Formula & Space group & Case & Functional & Result \\
\hline
EuRu$_2$Si$_2$ & I4/mmm & 151Eu Mössbauer spectrum & r2SCAN & isomer shift against EuF3 (Eu) -6.2 mm/s; quadrupole coupling (Eu) -24.61 mm/s; field gradient Vzz (Eu) -19.6 ×10²¹ V/m²; field gradient's asymmetry (Eu) 0.00 \\
EuPd$_3$ & Pm-3m & 151Eu Mössbauer spectrum & r2SCAN & isomer shift against EuF3 (Eu) -0.6 mm/s \\
LiEuTiO$_4$ & Pbcm & 151Eu Mössbauer spectrum & r2SCAN & isomer shift against EuF3 (Eu) 1.1 mm/s \\